Computed values

compound	symmetry	system	theory	remark	result
K2LiInAs2	Cmce	As vacancy, site 8f at 0 0.1 0.23	r2SCAN+rVV10 with HSE06 band edges	further charges may be stable	photoluminescence linewidth at 300 K for recombination of a valence-band hole with the defect in charge state 0 0.31 eV
LiNbO3-type ZnTiO3	R3c	O vacancy	r2SCAN with HSE06 band edges	-	photoluminescence linewidth at 300 K for recombination of a valence-band hole with the defect in charge state 0 0.65 eV
Ag1 Ga1 S5 Zn3	No. 1	Ga vacancy, on the 1a site, fractional coordinates 0.01, 0.19, 0.6	r2SCAN with HSE06 band edges	further charges may be stable	photoluminescence linewidth at 300 K for recombination of a conduction-band electron with the defect in charge state -2 0.31 eV
P2 Sr2 Zn1	No. 36	substitutional C on the P site, on the 4a site, fractional coordinates 0, 0.17, 0.72	r2SCAN+rVV10 with HSE06 band edges	-	photoluminescence linewidth at 300 K for recombination of a conduction-band electron with the defect in charge state 0 0.33 eV